First-principles data

Compound & Space group & Method & Result \\
\hline
zinc-blende GaP & - & PBE & conventional cell volume (Z = 4) 166.6 Å³ \\
Ag$_4$IBr$_4$Cl & Cm & r2SCAN+rVV10 & cell volume 520.4 Å³; number of formula units Z 2 \\
Rb$_2$Y$_2$S$_3$O & Pm & r2SCAN & volume of the conventional unit cell 202.1 Å³; number of atoms in the cell 8 \\
ZrTiGa$_6$ & P4/mmm & r2SCAN & volume of the unit cell 130.5 Å³; number of formula units Z 1; volume per atom 16.31 Å³ \\
NiCoSn$_2$O$_6$ & R$\bar{3}$ & r2SCAN+U & unit cell volume (hexagonal axes, 60 atoms) 677.4 Å³; volume per atom 11.29 Å³ \\
Cs$_2$RbCu$_2$Br$_6$ & C2/m & r2SCAN+rVV10 & cell volume (Z = 2) 811.6 Å³ \\
SmZn$_9$ & P6/mmm & r2SCAN+rVV10 & unit cell volume 158.0 Å³; number of atoms in the cell 10 \\
SiC & Imm2 & PBE & cell volume 129.1 Å³; number of formula units Z 6 \\
hexagonal Mg$_3$BN$_3$ & - & r2SCAN & cell volume 172.6 Å³; number of atoms in the cell 14 \\
Ba$_2$Sb$_2$Te$_5$ & Pnma & r2SCAN & unit cell volume (Z = 4) 1325 Å³ \\
NiAs-type BaO & P63/mmc & PET-OMAD-S (machine-learned potential) & cell volume V 80.59 Å³; number of atoms in the cell 4 \\
AlIn$_3$ & Pm$\bar{3}$m & PET-MAD-S 1.6 (machine-learned potential) & volume of the unit cell 94.17 Å³; number of formula units Z 1 \\